Simulation summary

Formula  Space group  Method  Electronic density of states at the Fermi level N(E$_F$) [per eV per atom]
trigonal Hf$_2$InBa$_3$O$_9$  P-3m1, No. 164  r2SCAN  0.50
monoclinic InY$_6$As$_2$Se$_3$  C2/m, No. 12  r2SCAN+rVV10  0.28
monoclinic ZnAu$_2$Ca$_8$  Cm, No. 8  r2SCAN  0.68
hexagonal Pt$_3$Mg$_2$La$_3$  P6$_3$/mcm, No. 193  r2SCAN  0.69
monoclinic FeMnSc$_2$Si$_2$C  Cm, No. 8  r2SCAN  0.39
orthorhombic Pd$_4$Sb  Cmmm, No. 65  r2SCAN  0.44
trigonal IrMgAsO$_6$  P-31c, No. 163  r2SCAN  0.12
tetragonal Cu$_2$CaSi$_2$  I4/mmm, No. 139  r2SCAN  0.29
tetragonal Ni$_9$MoSc$_2$  P4/mmm, No. 123  r2SCAN  0.32
orthorhombic Cu$_4$Pd$_4$La$_3$  Immm, No. 71  r2SCAN  0.43
monoclinic GaIn$_2$Au$_3$  C2/c, No. 15  r2SCAN  0.39
TiVPd14  P4/mmm  r2SCAN  1.00
CuGaAl4  I41/amd  r2SCAN  0.26
orthorhombic V$_2$B  Fddd, No. 70  r2SCAN  0.53
Eu11Cd6Sb12  C2/m  r2SCAN+rVV10  0.16
tetragonal GaAu$_2$LaGe  P4/nmm, No. 129  r2SCAN  0.34
tetragonal PtNiSr$_2$N  P4/mmm, No. 123  r2SCAN  0.33
Cu6Zn8Ge  R-3  r2SCAN  0.26
HoZrSb  I4/mmm  r2SCAN+rVV10  0.93
orthorhombic Sn$_3$Ga  Cmcm, No. 63  r2SCAN  0.41
rhombohedral Al$_2$Au$_4$MgY  R-3m, No. 166  r2SCAN  0.36
orthorhombic ZrCuBa$_2$S$_5$  Cmc2$_1$, No. 36  r2SCAN+rVV10  0.40
monoclinic Al$_{12}$ZnMg$_{16}$  Cm, No. 8  r2SCAN  0.31
tetragonal In$_3$AuCa$_4$  P4/mmm, No. 123  r2SCAN  0.49